Computed values

With TM, we obtain for PdIn2 [I4/mcm] a unit-cell volume of 240.0 Å³ and a number of formula units Z of 4.